Simulation summary

r2SCAN meta-GGA predicts that GePd₅ (C2/m) has a C44 of 68.5 GPa, a C55 of 34.5 GPa, a C66 of 61.3 GPa, a C15 of -3.0 GPa, a C25 of 18.1 GPa and a C35 of -1.5 GPa. r²SCAN+rVV10 predicts that RbLiOsCl6 (P312) has an EFG tensor eigenvalue V_zz for Rb of -3.55 ×10²¹ V/m², a (V_xx − V_yy)/V_zz at the Rb site of 0.00, a magnitude of e²qQ/h at the Rb site of 11.5 MHz, a highest nuclear quadrupole resonance frequency of rubidium of 5.73 MHz and a (V_xx − V_yy)/V_zz at the Li site of 0.00. r²SCAN+U+rVV10 gives AgCl₆MoRb (P312) an ab-plane effective electron mass of 1.1 m0 and an electron m* (∥ c) of 4.3 m0. r2SCAN meta-GGA predicts that Ba₆Pt₂Zn (P3̄1m) has a total spin moment M_spin with spin–orbit coupling (SOC) of 0.11 μB per formula unit.